Simulation summary

Task: estimate the DFT (r2SCAN) result for Tb3ONSe2 in C2/m.
Answer: root-mean-square displacement of Tb along one axis at 0 K 0.032 Å, root-mean-square displacement of O along one axis at 0 K 0.054 Å, root-mean-square displacement of N along one axis at 0 K 0.054 Å and root-mean-square displacement of Se along one axis at 0 K 0.042 Å

Task: estimate the DFT (r2SCAN) result for Dy2S3 in Pnma.
Answer: root-mean-square displacement of Dy along one axis at 0 K 0.034 Å and root-mean-square displacement of S along one axis at 0 K 0.049 Å

Task: estimate the r2SCAN+rVV10 result for Ge8Te7Se in R3m.
Answer: root-mean-square displacement of Ge along one axis at 0 K 0.049 Å, root-mean-square displacement of Te along one axis at 0 K 0.040 Å and root-mean-square displacement of Se along one axis at 0 K 0.048 Å

Q: What does r2SCAN+rVV10 give for Sr3PBr3 in I4132?
A: The root-mean-square displacement of Sr along one axis at 0 K is 0.045 Å, the root-mean-square displacement of P along one axis at 0 K is 0.053 Å and the root-mean-square displacement of Br along one axis at 0 K is 0.052 Å.

Q: What does r2SCAN+rVV10 give for ThPo2Br2 in C2/m?
A: The root-mean-square displacement of Th along one axis at 0 K is 0.034 Å, the root-mean-square displacement of Po along one axis at 0 K is 0.038 Å and the root-mean-square displacement of Br along one axis at 0 K is 0.051 Å.

Q: What does DFT (r2SCAN) give for GaSrH5 in Pnma?
A: The root-mean-square displacement of Sr along one axis at 0 K is 0.047 Å, the root-mean-square displacement of Ga along one axis at 0 K is 0.051 Å and the root-mean-square displacement of H along one axis at 0 K is 0.156 Å.

Task: estimate the r2SCAN+U result for Sr3PbNiO6 in R-3c.
Answer: root-mean-square displacement of Sr along one axis at 0 K 0.039 Å, root-mean-square displacement of Pb along one axis at 0 K 0.028 Å, root-mean-square displacement of Ni along one axis at 0 K 0.038 Å and root-mean-square displacement of O along one axis at 0 K 0.058 Å

Q: What does r2SCAN+rVV10 give for Ca3AsP in P21/c?
A: The root-mean-square displacement of Ca along one axis at 0 K is 0.054 Å, the root-mean-square displacement of As along one axis at 0 K is 0.045 Å and the root-mean-square displacement of P along one axis at 0 K is 0.054 Å.

Task: estimate the r2SCAN+U result for spinel CdFe2O4 in Fd-3m.
Answer: root-mean-square displacement of Cd along one axis at 0 K 0.037 Å, root-mean-square displacement of Fe along one axis at 0 K 0.040 Å and root-mean-square displacement of O along one axis at 0 K 0.054 Å

Q: What does r2SCAN+rVV10 give for UO2(H2PO2)2·H2O in P21/c?
A: The root-mean-square displacement of U along one axis at 0 K is 0.035 Å, the root-mean-square displacement of H along one axis at 0 K is 0.148 Å, the root-mean-square displacement of P along one axis at 0 K is 0.058 Å and the root-mean-square displacement of O along one axis at 0 K is 0.073 Å.

Q: What does DFT (r2SCAN) give for CuEuSeF in P4/nmm?
A: The root-mean-square displacement of Eu along one axis at 0 K is 0.037 Å, the root-mean-square displacement of Cu along one axis at 0 K is 0.060 Å, the root-mean-square displacement of Se along one axis at 0 K is 0.044 Å and the root-mean-square displacement of F along one axis at 0 K is 0.062 Å.

Q: What does DFT (r2SCAN) give for Co2KSe2 in I4/mmm?
A: The root-mean-square displacement of K along one axis at 0 K is 0.066 Å, the root-mean-square displacement of Co along one axis at 0 K is 0.047 Å and the root-mean-square displacement of Se along one axis at 0 K is 0.043 Å.

Task: estimate the DFT (r2SCAN) result for CdCuF4 in I4/mcm.
Answer: root-mean-square displacement of Cu along one axis at 0 K 0.043 Å, root-mean-square displacement of Cd along one axis at 0 K 0.037 Å and root-mean-square displacement of F along one axis at 0 K 0.063 Å

Task: estimate the DFT (r2SCAN) result for PdSr2H4 in Pnma.
Answer: root-mean-square displacement of Sr along one axis at 0 K 0.044 Å, root-mean-square displacement of Pd along one axis at 0 K 0.042 Å and root-mean-square displacement of H along one axis at 0 K 0.166 Å

Q: What does r2SCAN+rVV10 give for Pb2TlCl5 in P21/c?
A: The root-mean-square displacement of Tl along one axis at 0 K is 0.049 Å, the root-mean-square displacement of Pb along one axis at 0 K is 0.041 Å and the root-mean-square displacement of Cl along one axis at 0 K is 0.064 Å.

Task: estimate the DFT (r2SCAN) result for Cu3As2O8 in P-1.
Answer: root-mean-square displacement of Cu along one axis at 0 K 0.044 Å, root-mean-square displacement of As along one axis at 0 K 0.035 Å and root-mean-square displacement of O along one axis at 0 K 0.058 Å